First-principles data

zinc hafnium oxide (Zn2HfO4) (space group C2/m) by DFT (r2SCAN) => effective longitudinal optical phonon frequency 67 meV
BiGeSbO6 (space group P-31c) by DFT (r2SCAN) => effective longitudinal optical phonon frequency 57 meV
monoclinic Ag3VO4 by DFT (r2SCAN) => effective longitudinal optical phonon frequency 34 meV
chalcopyrite-type LiPN2 by DFT (r2SCAN) => effective longitudinal optical phonon frequency 110 meV
SrZnAsO (space group P-3m1) by DFT (r2SCAN) => effective longitudinal optical phonon frequency 44 meV
LaCu2ScO2Se2 (space group P4mm) by DFT (r2SCAN) => effective longitudinal optical phonon frequency 30 meV
gold sulfide (Au2S) (space group Pn-3m) by DFT (r2SCAN) => effective longitudinal optical phonon frequency 12 meV
thorium tin iodide (ThSnI6) (space group P-31c) by r2SCAN+rVV10 and r2SCAN => effective longitudinal optical phonon frequency 17 meV
holmium zirconium sulfide (Ho2ZrS5) (space group Pnma) by DFT (r2SCAN) => effective longitudinal optical phonon frequency 36 meV
barium tin nitride (BaSnN2) (space group I-42d) by DFT (r2SCAN) => effective longitudinal optical phonon frequency 47 meV